Formula; Symmetry; Method; Result
AcBrMoO4; C2/m, #12; r²SCAN; "principal component of the electric field gradient at the actinium site 4.62 ×10²¹ V/m²; actinium electric field gradient (EFG) asymmetry parameter 0.76; principal component of the electric field gradient at the molybdenum site 7.01 ×10²¹ V/m²; molybdenum electric field gradient (EFG) asymmetry parameter 0.34; absolute value of eQV_zz/h at the molybdenum nucleus 3.73 MHz; highest Mo NQR frequency 1.10 MHz"
PtTiZn2; P21/m, #11; r²SCAN; "principal component of the electric field gradient at the titanium site -1.82 ×10²¹ V/m²; titanium electric field gradient (EFG) asymmetry parameter 0.08; absolute value of eQV_zz/h at the titanium nucleus 10.9 MHz; highest Ti NQR frequency 2.32 MHz"